Simulation summary

Crystal	Space group	System	Method	Surface semilocal EA [eV]	Surface semilocal ionization energy [eV]
(1 1 0)-oriented CdZn3S4 surface	P-43m, no. 215	-	r²SCAN+rVV10	4.02	6.31
Sr(AsF6)2 (strontium hexafluoroarsenate)	P-4m2, no. 115	(0 0 1) slab	r²SCAN+rVV10	4.40	11.02
Al2CO	P63mc	(10-10) surface	r²SCAN+rVV10	3.10	5.00
LiVMoO6	Cm	(201) surface	r²SCAN+rVV10	5.59	8.64
Y2O2Se	P-3m1	(01-11) surface	r²SCAN+rVV10	2.61	5.15